## C6H5CuN4O2S in P2_1/c, monoclinic
r²SCAN+rVV10 results
nearest neighbours (Cu–N): 1.91 Å

## wurtzite BAs
DFT (r2SCAN) results
largest shear thickness coupling k2: 0.3 %
largest clamped film e31f: 0.21 C/m²
largest harvesting figure: 0.57 GPa

## Ca2TeSe in P4/mmm
r²SCAN+rVV10 results
energy above hull: 49 meV/atom
cohesive energy: 4.49 eV/atom
density: 4.10 g/cm³
formation energy with spin-orbit coupling: -2.077 eV/atom

## WFe3P2 in Pmn21
r²SCAN with spin-orbit coupling, self-consistent results
self-consistent anisotropy constant K in r2SCAN: 3.45 MJ/m³
self-consistent anisotropy energy per magnetic atom in r2SCAN: 0.748 meV

## ordered CdSiP0.5As1.5 in C2, monoclinic
DFT (PBEsol) results
mean electron mass: 0.08 electron masses

## MgTiRuIr in F-43m, cubic
DFT (r2SCAN) results
absorption of a small sphere in water (400 to 700 nm): 8.7 μm²/μm³
absorption of a small sphere in water (700 to 1350 nm): 7.0 μm²/μm³

## MnCrF4 (100) in P2_1/c, monoclinic, terminated by F over Cr, from the bulk band edges
r²SCAN+U results
surface electron affinity: 2.17 eV

## YZr4O9 in P1
DFT (r2SCAN) results
field gradient Vzz (Y): 8.80 ×10²¹ V/m²
field gradient's asymmetry (Y): 0.96